First-principles data

- C15H14O7 (P21): r²SCAN+rVV10 splitting of the top two valence bands 0.00 eV
- Tl2BaTa2O7 (I4/mmm): DFT-r2SCAN splitting of the top two valence bands 0.00 eV
- Cs2IrKO6 (Fm-3m, No. 225): DFT-r2SCAN splitting of the top two valence bands 0.00 eV
- Tl3AtF2 (P21/m): r²SCAN+rVV10 splitting of the top two valence bands 0.45 eV
- CsNaCuAs (P21/m): r²SCAN+rVV10 splitting of the top two valence bands 0.03 eV
- Bi6Nb3O18Sc (P1, No. 1): DFT-r2SCAN splitting of the top two valence bands 0.01 eV
- C6H16N2O6P2Pb (C2/c, No. 15): r²SCAN+rVV10 splitting of the top two valence bands 0.62 eV
- C16H14Br2N2O2 (P2_1/c, No. 14): r²SCAN+rVV10 splitting of the top two valence bands 0.00 eV
- AgNaS4Y2 (Imma, No. 74): DFT-r2SCAN splitting of the top two valence bands 0.03 eV
- Ca3O6U (R-3, No. 148): DFT-r2SCAN splitting of the top two valence bands 0.00 eV
- C10H18N4O3 (Cmcm, No. 63): r²SCAN+rVV10 splitting of the top two valence bands 0.00 eV
- Ra2ZrSnO6 (Fm-3m): DFT-r2SCAN splitting of the top two valence bands 0.00 eV
- BiBr6LiNa2 (R3, No. 146): r²SCAN+rVV10 splitting of the top two valence bands 0.37 eV
- NNb2O5Y (P1, No. 1): DFT-r2SCAN splitting of the top two valence bands 0.05 eV
- PTeY (Pnma, No. 62): DFT-r2SCAN splitting of the top two valence bands 0.00 eV
- B2CsH8Tl (R-3m, No. 166): DFT-r2SCAN splitting of the top two valence bands 0.61 eV